Calculated properties

## Li9NS3 (Pm-3m)
DFT-LDA results
unit cell volume (13 atoms): 154.6 Å³

## InGaPSb (R3m)
DFT (PBE) results
unit cell volume (hexagonal axes, 12 atoms): 337.7 Å³
volume per atom: 28.14 Å³